Calculated properties

- SnPb3STe3 (R3m, No. 160), -2% uniaxial deformation along [0001]: DFT (r2SCAN) (remark: without LO-TO splitting) maximum zone-center phonon frequency (no LO-TO splitting) 183 cm⁻¹
- TlAc3O6 (Cmc21): an independent-particle absorption spectrum (r²SCAN, shifted to HSE06's gap) theoretical absorption onset relative to the band gap 0.20 eV, Δn(589 nm) 0.137, RI at 589 nm 2.12
- amorphous 54SiO2·24.8B2O3·21.2Y2O3: r²SCAN+rVV10 (remark: a learned potential made the glass) cv (harmonic, 100 K) 0.239 J g⁻¹ K⁻¹, cv (harmonic, 150 K) 0.363 J g⁻¹ K⁻¹, cv (harmonic, 200 K) 0.465 J g⁻¹ K⁻¹, cv (harmonic, 250 K) 0.548 J g⁻¹ K⁻¹, cv (harmonic, 300 K) 0.618 J g⁻¹ K⁻¹, cv (harmonic, 400 K) 0.722 J g⁻¹ K⁻¹
- HfWGeSi3 (P4mm): WC mean density of states in a window of roughly ±0.2 eV centred on EF 0.274 states/eV per atom